Computed values

- triclinic SnW₃P₆O₂₄ in P1: r2SCAN+U total ms (with SOC) 3.86 μB per formula unit
- Y4IrSi3 in Pmm2: r2SCAN total ms (with SOC) 0.49 μB per formula unit
- Y6Ir5Au in Cmmm: r2SCAN total ms (with SOC) 0.90 μB per formula unit
- Ti2Rh3Sn2 in R3m: r2SCAN total ms (with SOC) 0.99 μB per formula unit
- monoclinic IrCa₄Ge in C2/c: r2SCAN total ms (with SOC) 0.31 μB per formula unit
- tetragonal Ce₃O₄Te in P4/mmm: r2SCAN+U total ms (with SOC) 1.97 μB per formula unit
- BiCo4O8 in C2/m: r2SCAN+U total ms (with SOC) 1.00 μB per formula unit
- hexagonal RhY₆Sb₂ in P-62m: r2SCAN+rVV10 total ms (with SOC) 3.46 μB per formula unit